trigonal B<sub>2</sub>Fe<sub>2</sub>K<sub>2</sub>O<sub>7</sub> (P321) by r2SCAN+U -> B<sub>0</sub> 48 GPa
tetragonal ordered In<sub>0.75</sub>Ga<sub>0.25</sub>Sb (I-42m) by GW (G0W0 from HSE06) -> calculated band-gap energy 0.44 eV
orthorhombic CdCl<sub>3</sub>Na (Pnma) by r2SCAN+rVV10 -> atomic volume 24.4 Å³ per atom
monoclinic Cl<sub>7</sub>Cu<sub>10</sub>O<sub>16</sub>Pb<sub>2</sub>Se<sub>4</sub> (Cm) by r2SCAN+U+rVV10 -> E<sub>form</sub> -0.92 eV atom⁻¹
cubic CuGaPd<sub>2</sub> (Fm-3m) by r²SCAN -> Pd-4d N(E<sub>F</sub>) per eV per Pd atom 0.32, Cu-3d N(E<sub>F</sub>) per eV per Cu atom 0.11, Ga-4s N(E<sub>F</sub>) per eV per Ga atom 0.065, Ga-4p N(E<sub>F</sub>) per eV per Ga atom 0.52
monoclinic Ca<sub>2</sub>N<sub>3</sub>Nb (C2/c) by r2SCAN with spin–orbit coupling -> thermopower of the undoped material at 900 K assuming DOS-proportional scattering 71 uV/K
monoclinic La<sub>3</sub>NOS<sub>2</sub> (C2/m) by r²SCAN -> E<sub>form</sub> -2.65 eV atom⁻¹
tetragonal BaO<sub>2</sub>Pb (P4/mmm) by HSE -> effective mass of electrons 0.21 m_e
monoclinic Mo<sub>3</sub>O<sub>12</sub>Rb<sub>2</sub>Th (C2/c) by r²SCAN -> energy above the convex hull 0.0 meV/atom, atomization energy per atom 5.81 eV atom⁻¹, theoretical density 4.93 g cm⁻³, E<sub>form</sub> (SOC) -2.562 eV atom⁻¹; vs experiment: Mo3O12Rb2Th (monoclinic): density = 4.99 g/cm³ (single crystal)
anhydrite (CaSO4) (Cmcm), Na on Ca's site, in the growth that favours it most by r2SCAN with HSE06 band edges (remark: further charges may be stable) -> formation energy at the VBM for charge state 0 1.09 eV, formation energy at the VBM for charge state -1 2.80 eV
monoclinic BCsS<sub>4</sub>Zr (P2<sub>1</sub>/m) by r²SCAN -> EFG tensor eigenvalue V<sub>zz</sub> for Cs 7.83 ×10²¹ V/m², EFG asymmetry parameter η at the Cs site 0.36, magnitude of e²qQ/h at the Cs site 0.649 MHz, highest NQR transition frequency for Cs 0.137 MHz, EFG tensor eigenvalue V<sub>zz</sub> for Zr -9.22 ×10²¹ V/m², EFG asymmetry parameter η at the Zr site 0.67
monoclinic ordered TiRhSb<sub>0.5</sub>As<sub>0.5</sub> (Pm) by r2SCAN with spin–orbit coupling -> split-off energy Δ<sub>so</sub> 0.14 eV, valence-band spin splitting 0.00 meV, magnitude of the conduction-band spin splitting 0.00 meV
α-NaFeO2-type HfN<sub>2</sub>Sr, (0001)-plane biaxial strain: +1% by SCAN -> atomic volume 14.3 Å³ per atom
cubic Fe<sub>4</sub>VY (F-43m) by r²SCAN -> B<sub>0</sub> 117 GPa
tetragonal CuGaHg<sub>2</sub>Se<sub>4</sub> (I-4), copper vacancy diffusion, path: the easiest that leads in all three directions by r2SCAN+rVV10 on a learned potential's paths -> migration energy for three-dimensional diffusion on the ion's own sublattice alone 1.26 eV
tetragonal Al<sub>2</sub>AuCrIr<sub>2</sub>Ti<sub>2</sub> (P-4m2) by r²SCAN -> unscreened plasma energy of the conduction electrons 3.08 eV, unscreened plasma energy (minimum over polarisation directions) 3.00 eV, energy of the lowest plasmon mode 18.84 eV, total solar absorptance of an opaque surface 48 %, visible light transmittance of a 10 nm film 21 %, hyperbolic window width 0.00 eV
monoclinic CuO<sub>9</sub>Se<sub>3</sub> (Cc) by r²SCAN -> N<sub>v</sub> at 300 K 6.5e+20 cm⁻³, VB1–VB2 splitting in the spin channel of the VBM 0.00 eV, separation of the valence-band edges of the two spin channels 0.27 eV
BaBi2SnS6 (R3) by r2SCAN and r2SCAN+rVV10 -> n (E ⊥ c) 3.073, index of refraction for c-polarized light 3.064
Pb4O(BO3)(PO4) (P21/c), B vacancy by r2SCAN with HSE06 band edges -> no. of unpaired electrons for defect charge +2 1, no. of unpaired electrons for defect charge +1 0.00, no. of unpaired electrons for defect charge -1 0.00, no. of unpaired electrons for defect charge -3 0.00
Zr$_2$Mn$_2$Si$_2$C (C2/m) by r²SCAN -> worst-axis resistivity scaling figure of merit ρ<sub>0</sub> × λ 32.9 ×10⁻¹⁶ Ω m²
rhombohedral AsGa<sub>3</sub>S<sub>3</sub>(02-21) surface (R3m) by r²SCAN (remark: may be polar) -> γ<sub>surf</sub> 0.63 J m⁻²
C2/c ZnSiO3(110) on P213 RuSi(100) by r2SCAN+rVV10 with HSE06 band edges -> VBM of the film relative to the substrate -3.67 eV, CBM of the film relative to the substrate 1.18 eV
cubic InOSr<sub>3</sub> (Pm-3m) by SevenNet-0 (machine-learned potential) -> lowest ω<sub>opt</sub>(Γ) (< 0 if imaginary) 77.30 cm^-1
monoclinic ordered SrSn<sub>0.5</sub>Ge<sub>0.5</sub>Te<sub>2</sub> (P2/m) by r2SCAN+rVV10 -> EFG tensor eigenvalue V<sub>zz</sub> for Sn 1.50 ×10²¹ V/m², EFG asymmetry parameter η at the Sn site 0.02, EFG tensor eigenvalue V<sub>zz</sub> for Ge 1.01 ×10²¹ V/m², EFG asymmetry parameter η at the Ge site 0.12, magnitude of e²qQ/h at the Ge site 4.81 MHz, highest NQR transition frequency for Ge 0.801 MHz
tetragonal BaGe<sub>2</sub>Mg<sub>2</sub> (I4/mmm) by r²SCAN (remark: metallic, and in good metals electrons carry most of the heat) -> carrier thermal conductivity at 300 K according to the Wiedemann–Franz law 11 W/m-K, ratio of bulk modulus to shear modulus 1.19, compressional wave velocity 4.80 km/s, transverse acoustic velocity 3.02 km/s, average speed of sound 3.32 km/s, Debye characteristic temperature 340 K, minimum phonon thermal conductivity 0.71 W/m-K
Cd3MgSTe3 (P3m1) by PET-MAD-S 1.6+D3(BJ) (machine-learned potential) (remark: without LO-TO splitting) -> top zone-centre optical mode 293 cm^-1
Fr2MoO2S2 (C2/c) by r2SCAN+rVV10 -> average Bader charge of Fr 0.87 e, average Bader charge of Mo 2.20 e, average Bader charge of O -1.03 e, average Bader charge of S -0.94 e
tetragonal AuO<sub>2</sub>Y<sub>2</sub> (I4/mmm) by r²SCAN -> CIELAB lightness L* 50, CIELAB a* (+ red, − green) 41, CIELAB b* 1, C* value in CIELAB color space 41
cubic cesium lithium aluminum chloride (Cs$_2$LiAlCl$_6$) (#225), +0.75% (111) biaxial strain by GGA-PBEsol -> lowest ω<sub>opt</sub>(Γ) (< 0 if imaginary) 56.94 cm^-1
rhombohedral OPSmZn (R-3m) by r²SCAN -> electron eff. mass (ab plane) 0.68 m_e, m<sub>e</sub>* along c 1.6 m_e
Cd3ZnTe4 (Amm2), +3% uniaxial strain along [100], other dimensions held by GGA-PBEsol -> lowest ω<sub>opt</sub>(Γ) (< 0 if imaginary) 30.58 cm^-1
tetragonal ordered Hf<sub>0.5</sub>Ti<sub>0.5</sub>N (P4/mmm) by r²SCAN -> E<sub>form</sub> -1.89 eV atom⁻¹